With DFT-r2SCAN, we obtain for Sc2Hf3N4 (space group C2/m) a formation energy of -1.82 eV/atom.

With SevenNet-0 (machine-learned potential), we obtain for Ca5Au4Pb (space group P4/mmm) a formation energy of -0.76 eV/atom.